Computed values

3R-MoS2 (R3m)
functional: optB88-vdW
volume of the unit cell (hexagonal axes): 163.3 Å³
number of atoms in the cell: 9

Br4Cd3F2 (I4/mmm)
functional: SevenNet-l3i5+D3(BJ) (machine-learned potential)
unit-cell volume (Z = 2): 553.6 Å³

TlSe-type InKS2 (I4/mcm)
functional: WC
unit cell volume (16 atoms): 399.1 Å³

Mg2Pb2SSe3 (P3m1)
functional: DFT (r2SCAN)
unit-cell volume: 246.8 Å³
number of formula units Z: 1

NZr3 (R-3c)
functional: DFT (r2SCAN)
volume of the conventional unit cell (hexagonal axes): 438.0 Å³
number of atoms in the cell: 24

Al3AsP2 (P-3m1)
functional: DFT (r2SCAN)
conventional cell volume (Z = 1): 100.4 Å³

CoIrMnSn (Pmmm)
functional: OFR2
unit cell volume: 57.47 Å³
number of formula units Z: 1

Pr2C2H (C2/m)
functional: DFT (r2SCAN)
unit cell volume: 174.6 Å³
number of formula units Z: 2

Bi3GaTe6 (P2_1/c)
functional: r²SCAN+rVV10
unit-cell volume: 2772 Å³
number of atoms in the cell: 80
volume per atom: 34.65 Å³

Al3Ni5 (Cmmm)
functional: DFT-PBEsol
unit cell volume: 180.9 Å³
number of atoms in the cell: 16

Cl6HgPdRb2 (I4/m)
functional: r²SCAN+rVV10
cell volume (20 atoms): 554.8 Å³

Ti3VC2Ga2 (P3m1)
functional: DFT (r2SCAN)
unit cell volume (Z = 1): 104.8 Å³

CaGeRhSi2 (I4mm)
functional: SCAN+rVV10
unit cell volume: 175.0 Å³
number of formula units Z: 2
volume per atom: 17.50 Å³

MgPb4S2Se4Sn (P2/m)
functional: PET-OMAD-S (machine-learned potential)
cell volume: 309.6 Å³
number of formula units Z: 1

Mg6SnS4Te3 (Immm)
functional: PET-OMAD-S+D3(BJ) (machine-learned potential)
unit-cell volume: 588.7 Å³
number of atoms in the cell: 28

BaPPt (P2_13)
functional: DFT-PBE
unit cell volume (Z = 4): 287.3 Å³

C8H9NSe (P-1)
functional: r²SCAN+D3(BJ)
cell volume V: 390.9 Å³
number of atoms in the cell: 38
volume per atom: 10.29 Å³

Fr3PaTe8 (I-42m)
functional: r²SCAN+rVV10
conventional cell volume (Z = 2): 1087 Å³
volume per atom: 45.29 Å³

CoGeNTh (P4/nmm)
functional: DFT (r2SCAN)
cell volume V (Z = 2): 139.3 Å³

K3CoAs2 (C2/m)
functional: DFT (r2SCAN)
cell volume: 727.7 Å³
number of atoms in the cell: 24
volume per atom: 30.32 Å³

Ag2Pd9Pt (P4/mmm)
functional: DFT (r2SCAN)
unit cell volume: 183.7 Å³
number of atoms in the cell: 12
volume per atom: 15.31 Å³

LiBa2IO6 (Fm-3m)
functional: DFT-PBE
unit cell volume: 567.6 Å³
number of atoms in the cell: 40

Ca2Ge2Ni (C2/m)
functional: DFT-PBEsol
unit-cell volume: 403.3 Å³
number of atoms in the cell: 20

Li2Fe3NbO8 (R-3m)
functional: MACE-MPA-0 (machine-learned potential)
remark: not the ground state
unit cell volume (hexagonal axes, Z = 3): 486.2 Å³
volume per atom: 11.58 Å³